First-principles data

When MgSc5Zn4 (P4/mmm) is calculated with PBEsol (remark: without LO-TO splitting), the maximum zone-center phonon frequency (no LO-TO splitting) is 251 cm-1.